First-principles data

r2SCAN gives tetragonal V₅Mn₄Fe [P4/mmm] a reflectance (450 nm) of 48 %, a reflectance (550 nm) of 47 %, a reflectance (633 nm) of 48 % and a reflectance (650 nm) of 48 %. an estimate of the branch point (r2SCAN+rVV10) predicts that monoclinic In₅P₃S₃ [Cm] has a height of the branch point above the valence-band top of 0.73 eV. HSE06 gives KHgBr2Cl [P21/m] a theoretical least direct gap of 3.62 eV, a theoretical band gap with spin-orbit coupling of 3.30 eV and a theoretical least direct gap with spin-orbit coupling of 3.55 eV. r2SCAN gives orthorhombic ordered Cd₀.₅Zn₀.₅O [Pmn2₁] a theoretical band gap of 0.5 eV. r2SCAN predicts that a configurationally random alloy of Zn₂V₁.₅P₀.₅O₇ [C2/m] has a volume of 12 Å³/atom. r2SCAN+rVV10 gives the (110) surface of Nb5AlSb2 [I4/mcm] a work function of 4.3 eV. r2SCAN predicts that cubic AlPO₄ (aluminum phosphate) [P4̄3m] has a theoretical band gap of 5.8 eV. In experiments on AlPO4 (phase not stated), the optical gap is 8.1 eV. r2SCAN predicts that Sr8In2Sn [C2/m] has a states at the Fermi level of 0.35 per eV per atom. r2SCAN+U gives triclinic Ca₅FeSi₆O₁₈ [P1̄] (for T = 600 K) a frequency below which heat is carried in 100 nm grains (50%) of 74 cm-1 and a frequency below which heat is carried in 100 nm grains (90%) of 525 cm-1. HISS gives tetragonal Ba₂SeH₂ [I4/mmm] (+0.5% equibiaxial strain in (100)) a volume of 24 Å³/atom. PBEsol predicts that orthorhombic Sn₂SiN₄ [Imma] has an electron effective mass of 0.16 m_e. r2SCAN+SOC predicts that Cu3PO4 [P-3m1] (remark: The undoped crystal's own electrons and holes change the coefficient by 10 μV/K or more up to 10¹⁹ per cm³ at 600 K and up to 10²⁰ at 900 K, and the second set's often at heavier doping and lower temperature too. Those values, of which some even have their sign reversed, hang on the gap, and on giving electrons and holes the same relaxation time. r2SCAN usually makes a gap too narrow. HSE06 gives these bands a gap of 1.96 eV) has a undoped Seebeck coefficient with scattering by density of states (600 K) of -618 μV/K and a undoped Seebeck coefficient with scattering by density of states (900 K) of -430 μV/K. r2SCAN predicts that tetragonal Hf₄IrAuSi₄ [P4/m] has a density of 12.28 g/cm³, a mean distance to the nearest neighbour of 2.517 Å, a lattice constant a of 6.382 Å, a lattice constant c of 4.036 Å, a mean distance from Ir to its 4 nearest neighbours of 2.438 Å and a mean distance from Au to its 4 nearest neighbours of 2.576 Å. r2SCAN gives orthorhombic TiNb₂Ir [Ama2] a field gradient Vzz (Ti) of 2.29 ×10²¹ V/m², a field gradient's asymmetry (Ti) of 0.05, a quadrupole coupling size (Ti) of 13.7 MHz and a highest NQR line (Ti) of 2.93 MHz. r2SCAN+rVV10 predicts that HoTl(110) on top of RuAl(110) has a work of separation of 3.24 J/m², a shortest distance across of 2.72 Å and a contact potential of -0.98 eV. r2SCAN+rVV10 predicts that monoclinic La₆Sb₃P₂Se [C2/m] has a width of hyperbolic range of 0.00 eV and a mean interband ε2 from 800 to 2500 nm of 2.6.